Simulation summary

Crystal & Symmetry & Functional & Remark & Result \\
\hline
zircon-type CrO4Y & - & hybrid DFT (HSE06) & - & magnetic moment 0.00 μB/formula unit \\
Be2F5K & P321, No. 150 & r2SCAN+rVV10 & - & magnetic moment per formula unit 0.00 μB \\
BaHo2NiO5 & Immm, No. 71 & DFT (r2SCAN) & 4f moments left out & net moment 0.00 μB per formula unit \\
InMnO6Rb6 & P-1, No. 2 & r2SCAN+U & - & total spin moment 0.00 μB per formula unit \\
K2MgO2 & Ibam & hybrid DFT (HSE06) & - & net moment per formula unit 0.00 μB \\
Cl2Ge & P4_12_12, No. 92 & rev-vdW-DF2 & - & net moment per formula unit 0.00 μB \\
Ga2InOs & Pmn2_1, No. 31 & r2SCAN+rVV10 & - & magnetic moment 0.00 μB per formula unit \\
IrLaPSi & P4/nmm, No. 129 & DFT (r2SCAN) & - & total spin moment 0.00 μB per formula unit \\